Simulation summary

r²SCAN run on titanium iridium boride (Ti2Ir6B) (P4/mmm), neutral antisite Ir on the Ti sublattice, 36-atom cell, chemical potentials of the pure elements finished: ΔEf = 5.05 eV
r²SCAN run on intermetallic Y2PdAg (P4/mmm), neutral native Y interstitial, 32-atom cell, chemical potentials of the pure elements finished: ΔEf = 3.59 eV